| compound | symmetry | functional | result |
|---|---|---|---|
| GeKS4Tb | P21, No. 4 | r2SCAN and r2SCAN+rVV10 | highest polar longitudinal frequency 447 cm-1 |
| FeIn2Se3Te | P1, No. 1 | HSE06 | computed least direct gap 1.99 eV; computed band gap with spin-orbit coupling 1.98 eV |